Formula & Theory & Ambipolar mobility μa [cm² V⁻¹ s⁻¹] \\
\hline
cubic GaN & PBEsol, with HSE06's band energies & 187 \\